DFT results

Compound  Symmetry  Case  Theory  Remark  Result
Hf3IrAl3Si2 (10-10)  #189  5.7 Å thick  DFT-HSE06  doubtful: it includes the strain energy of another functional's geometry  γ_surf 1.59 J/m^2
FeGa2Se4 (001)  #111  terminated by half a plane of Fe over 2 Se, from the bulk band edges  DFT-r2SCAN  -  valence band maximum below the vacuum level 5.70 eV
Cs3Nb2S11  #14  -  r2SCAN+rVV10 shifted to the HSE06 gap  -  n at 589 nm along the indicatrix axis 36° from the crystallographic c axis 2.42; refractive index along the b axis at 589 nm 2.49; refractive index at 589 nm for light polarized at 23° to a 2.56
Ba2HgSe2F2  #115  -  DFT-r2SCAN  -  directionally averaged hole effective mass (harmonic mean) 0.751 m_0; isotropic shear modulus μ (Hill approximation) 23.81 GPa; E_VRH 61.43 GPa; C11 92.16 GPa; C12 24.74 GPa
ScFe2CoC  P4/mmm  -  DFT-PBEsol  doubtful: the cell is unstable against strain in DFT  isotropic shear modulus μ (Hill approximation) 131.1 GPa; E_VRH 324.8 GPa; C11 475.2 GPa; C12 112.8 GPa; C13 89.78 GPa; C33 351.9 GPa
Ca2ZnGa3  #8  -  DFT-r2SCAN  -  interband part of Im ε(ω) at a photon energy of 0.5 eV 20; interband part of Im ε(ω) at a photon energy of 0.75 eV 20; interband part of Im ε(ω) at a photon energy of 1 eV 31; interband part of Im ε(ω) at a photon energy of 1.25 eV 19; interband part of Im ε(ω) at a photon energy of 1.5 eV 19; interband part of Im ε(ω) at a photon energy of 2 eV 25
Nb2Ru5CuB2  #127  -  DFT-r2SCAN  -  formation energy per atom -0.36 eV/atom
LiNb8O14  #26  -  DFT-r2SCAN  -  formation energy per atom -2.63 eV/atom
La2Pd2O5  #84  shear strain of +4.5% between the [001] and [110] directions  DFT-r2SCAN  -  static dielectric constant 17.7
HgTeI  #12  -  r2SCAN+rVV10  -  me* (24° from [101]) 0.16 m_0; b-axis electron effective mass 0.18 m_0; me* (4° from [10−1]) 0.32 m_0
palladium dioxide (PdO2)  #64  -  DFT-HSE06  -  calculated E_gap 2.56 eV
Cr3MoSe8  #6  -  r2SCAN+rVV10  -  N(EF) 0.10 per eV per atom
AgIn(SeO4)2  #12  hole-type charge carriers  r2SCAN+SOC  The undoped crystal's own electrons and holes change the coefficient by 10 μV/K or more up to 10¹⁸ per cm³ at 900 K, and the second set's often at heavier doping and lower temperature too. Those values hang on the gap, and on giving electrons and holes the same relaxation time. r2SCAN usually makes a gap too narrow. HSE06 gives these bands a gap of 2.76 eV; The holes are so heavy that they may hop rather than move in bands, which the calculation assumes  largest ratio of power factor to scattering time at 300 K 10 ×10¹⁰ W/(m K² s); largest ratio of power factor to scattering time at 600 K 9.3 ×10¹⁰ W/(m K² s); largest ratio of power factor to scattering time at 900 K 8.5 ×10¹⁰ W/(m K² s)
Cs2Li2TiO4  P-1  -  DFT-r2SCAN  -  elastic stiffness C11 92.3 GPa; elastic stiffness C12 20.7 GPa; elastic stiffness C13 33.0 GPa; elastic stiffness C22 83.1 GPa; elastic stiffness C23 30.8 GPa; elastic stiffness C33 41.9 GPa
ZnAl2SeS3  #1  electron transport  r2SCAN+SOC  -  maximum PF/τ at 300 K with a Seebeck coefficient of at least 100 μV/K in magnitude 5.4 ×10¹⁰ W/(m K² s); maximum PF/τ at 600 K with a Seebeck coefficient of at least 100 μV/K in magnitude 28 ×10¹⁰ W/(m K² s)
sulvanite-type copper niobium selenide  -  -  DFT-r2SCAN  -  energy spacing of the two uppermost valence bands 0.00 eV
Cmc2_1 strontium bismuth tantalate (100)/P4/nmm tungsten trioxide (001) stack  -  -  r2SCAN+rVV10 with HSE06 band edges  -  valence band discontinuity ΔEv (positive if higher in SrBi2Ta2O9) 0.41 eV; conduction band discontinuity ΔEc (positive if higher in SrBi2Ta2O9) 2.49 eV
PuTiBr6  #12  -  r2SCAN+U+rVV10 shifted to the HSE06 gap  -  refractive index along the b axis at 589 nm 1.96; n at 589 nm along the indicatrix axis 44° from the crystallographic c axis 2.09; refractive index at 589 nm for light polarized at 27° to a 2.17
GaSb2Te2Cl4  #2  -  r2SCAN+rVV10  -  formation energy per atom -0.84 eV/atom
Sc2Sb2Se3Te3  Cm  -  HSEsol+SOC  -  calculated smallest valence-to-conduction band gap at the same k-point 0.740 eV
zinc diphosphide (ZnP2)  #33  -  DFT-r2SCAN  -  conduction-band effective mass 0.56 m_0
Sc2ZrAl  #119  -  DFT-r2SCAN  -  formation energy per atom -0.23 eV/atom
Ca2Ac3NpN6  #2  -  DFT-r2SCAN  -  Np local moment 1.82 μB
clinopyroxene LiFeSi2O6  #15  -  r2SCAN+U  -  energy above hull (E_hull) 0.0 meV/atom; crystallographic density Dx 3.41 g/cm^3